First-principles data

With r2SCAN+U, we obtain for Mn1 O2 Zn1 (I$\bar{4}$2d) a largest local spin moment inside an integration sphere of 4.01 μB, an avg. spin splitting (VBM − 1 eV to VBM) of 0.018 eV, a splitting between spin-up and spin-down bands averaged over the bottom 1 eV of empty states of 0.00 eV and an E(best non-AM order) − E(best AM order) of 22 meV per magnetic atom.
With r²SCAN, we obtain for Eu1 O4 Ru1 (Pbcn) a largest local spin moment inside an integration sphere of 6.06 μB and an E(best non-AM order) − E(best AM order) of -19 meV per magnetic atom.